Calculated properties

Crystal & Space group & Functional & Density [g/cm³] & Energy above competing phases [meV/atom] & Cohesive energy [eV/atom] & States at Fermi level [per eV per atom] \\
\hline
CeRhCd & P-62m & DFT-r2SCAN & 8.90 & 61 & 4.07 & 1.13 \\